First-principles data

Compound; Symmetry; System; Method; Result
In2S5; Cc; at 300 K; r²SCAN+rVV10; "median speed of the phonons responsible for heat conduction along the hardest heat-flow direction 1.3 km/s; median phonon scattering time for heat-carrying modes in the direction of poorest heat conduction 8.8 ps"
Sr2Ga3Si; P-6m2; -; DFT (r2SCAN); "ε_2^inter(3 eV) 17; ε_2^inter(5 eV) 6.1"